{"formula": "orthorhombic InAu5Pr3", "sg": "Pmn2_1", "xc": "r²SCAN", "remark": "4f moments left out", "total magnetic moment per formula unit [μB]": 0.00}
{"formula": "KGdMnS3", "sg": "Cmcm", "xc": "r2SCAN+rVV10", "total magnetic moment per formula unit [μB]": 0.00}